## V6PtSb [Pm-3]
r2SCAN meta-GGA results
cell volume V: 115.1 Å³
number of atoms in the cell: 8